Computed values

crystal  space group  case  method  remark  result  experiment
HgAsP  P3m1  -  HSE06  -  calculated electronic band gap 0.71 eV  -
orthorhombic TiSi(110)/cubic LuNiSb(110) interface  -  -  r2SCAN+rVV10  this method failed a lab check: work of separation  work of separation 2.29 J/m²  -
C₄H₁₄MnN₈O₆  P1̄  -  r2SCAN+rVV10  -  K/μ 2.88; longitudinal speed of sound 4.52 km s⁻¹; v_t 2.20 km s⁻¹; average sound speed v_avg 2.48 km s⁻¹; θ_D 350 K; minimum lattice contribution to the thermal conductivity 1.1 W/m·K  -
CaAuAl(100) surface  P4/nmm  15.0-Å-thick slab  PBEsol  -  surface energy per unit area 1.04 J/m²  -
CsCdP₃O₉  Pnma  Cd-on-Cs antisite defect (Cd_Cs)  HSE06  -  ε(+/0) − E_v 3.82 eV; E_c − ε(+/0) 2.60 eV; ε(0/-) − E_v 4.30 eV; E_c − ε(0/-) 2.12 eV  -
C₆H₃B₃F₉K₃  P1̄  -  r2SCAN+rVV10  -  elastic stiffness C44 12.9 GPa; elastic stiffness C55 9.2 GPa; elastic stiffness C66 9.4 GPa; elastic stiffness C14 1.5 GPa; elastic stiffness C15 -3.6 GPa; elastic stiffness C16 -1.0 GPa  -
Cu₂GaAlTe₄  I4̄  -  PBEsol, with the gap widened to HSE06's  -  high-frequency dielectric constant with the band gap corrected to the HSE06 value 9.5; total (electronic + ionic) dielectric constant with the gap shifted to that of HSE06 11.2  -
Fe₃Sn  I4/mmm  -  r2SCAN  -  (ρλ)_max (worst transport axis) 11.5 ×10⁻¹⁶ Ω m²; transport spin polarization 79 %  -
MnTaO₄(010) surface  P2/c  top layer 2 O, then Mn, from the bulk band edges  r2SCAN+U  -  surface ionisation energy 6.30 eV  -
TiNb2Mn  I4/mmm  -  r2SCAN  -  electron occupation of the 3d subshell per titanium atom 2.8; band center ε_3d − E_F of occupied Ti states -1.71 eV; electron occupation of the 4d subshell per niobium atom 4.3; band center ε_4d − E_F of occupied Nb states -2.04 eV; electron occupation of the 3d subshell per manganese atom 6.0; band center ε_3d − E_F of occupied Mn states -1.57 eV  -
NbMo₂Se₄S₂  R3m  -  r2SCAN+rVV10  -  average volume per atom 20.3 Å^3/atom  -
MnIn₅I₇  Cm  -  r2SCAN+U+rVV10  -  electric field gradient V_zz at Mn 0.68 ×10²¹ V/m²; η of the EFG at Mn 0.17; modulus of the manganese nuclear quadrupole coupling e²Qq/h 5.42 MHz; position of the highest-frequency peak in the manganese NQR spectrum 1.62 MHz  -
Lu₂PSe  P4/mmm  -  r2SCAN+rVV10  -  total magnetic moment per atom 0.00 μ_B/atom  -
Zr3Cu4Si6  I4/mmm  (001) surface, ending in 2 Cu over Si  r2SCAN  -  workfunction 4.83 eV  -
Ba₂GaSn₃  Pmm2  -  r2SCAN  -  CIE 1976 lightness 73; CIELAB a* (+ red, − green) 1; CIELAB b* 4; CIELAB chroma C* 4  -
GdMoN₃  C2/c  at T = 300 K  r2SCAN  -  κ_ph 4.8 W/m·K; monoisotopic lattice thermal conductivity 4.9 W/m·K; lattice contribution to the thermal conductivity with 100 nm grains 3.3 W/m·K; lattice thermal diffusivity 2.3 mm²/s; C_V/V 2.06 MJ/(m³ K); heat-capacity-weighted anharmonic phonon linewidth as a percentage of frequency 2.0  -
Bi2O2Se  I4/mmm  -  r2SCAN  of the electrons alone, at long wavelengths  index of refraction (n) 3.31; refractive index anisotropy (Δn) 0.414  -
BaSr₂F₆  I4/mmm  S on the F site (S_F), crystallographic site 4d, (x, y, z) = (0, 0.5, 0.25)  r2SCAN with HSE06 band edges  further charges may be stable  zero-phonon transition energy for hole capture by the q = -1 defect 4.82 eV; reorganisation energy λ for hole capture by a centre of charge -1 1.35 eV; average phonon energy ⟨ħω⟩ for hole trapping at a defect of charge -1 36 meV; lower bound on the electron–phonon coupling strength (Huang–Rhys S) for hole capture at defect charge -1 37.2; vertical emission energy for radiative hole capture by the -1 state 3.48 eV  -
YNiO₃  P1  -  r2SCAN  -  ΔE_f -2.39 eV/atom  -
Hf4GaC2  Cmcm  -  r2SCAN  -  D(E_F) with spin-orbit interaction 0.42 per eV per atom  -
SiC  P6₃mc  -  GW (G₀W₀@r2SCAN)  -  calculated E_g (direct) 4.45 eV; quasiparticle weight at the valence band maximum 0.80; quasiparticle renormalization factor Z at the CBM 0.83  SiC (3C, F-43m): smallest direct gap = 6.0 eV (298 K)
RhPd₃  Cmmm  -  PBEsol+DMFT  -  calculated electronic band gap 0.00 eV  -
Yb₆LuScO₂  Fm3̄m  -  HSEsol  -  average volume per atom 24.6 Å^3/atom  -
BaB₂Se₆  Cmce  H at an interstitial site (Hᵢ)  r2SCAN with HSE06 band edges  -  ε(+/-) − E_v 0.80 eV; E_c − ε(+/-) 1.92 eV  -
GaAlN2  R-3m  at 6 GPa  PET-OMAD-S (machine-learned potential)  without LO-TO splitting  maximum zone-center phonon frequency (no LO-TO splitting) 778 cm^-1  -
amorphous Hf36Zr28Y20Sc16 oxide  -  -  r2SCAN+rVV10  a learned potential made the glass  mass density (ρ) 6.66 g/cm³  -
SrZnGa₄  P6/mmm  -  HSE06  -  mean density of states in a window of roughly ±0.2 eV centred on E_F 0.368 states/eV per atom  -
RbMnZrS₃  Cmcm  -  HSE06  -  calculated band gap in one spin channel 2.04 eV  -
NaScSeTe  R3m  -  revPBE0  -  calculated minimum direct band gap 3.072 eV  -
CsCuMgS2  Cmme  -  HSE06  -  calculated E_g (direct) 3.42 eV; calculated density 3.56 g/cm³; ΔE vs. competing phases 3 meV atom⁻¹  -
C₁₀H₁₃ClN₃O₃P  P1̄  -  r2SCAN+rVV10 shifted to the HSE06 gap  -  static refractive index n(0) 1.72; optical dielectric constant 2.95; optical constant n at 589 nm 1.76; optical birefringence (λ → ∞) 0.326; birefringence Δn at 589 nm 0.388; V_d 21  -
Ge₂Si₃Se₅  Pnma  -  r2SCAN+rVV10  -  total magnetic moment per atom 0.00 μ_B/atom  -